Formula & Case & Theory & Remark & Metastable (−3/−4) thermodynamic transition level above the valence band edge [eV] & Metastable (−3/−4) thermodynamic transition level below the conduction band edge [eV] \\
\hline
alpha-quartz silicon(IV) oxide & nearest-neighbor V$_{O}$–V$_{Si}$ pair & HSE06 & v_O–v_Si(-4) may not be converged & 7.59 & 0.19 \\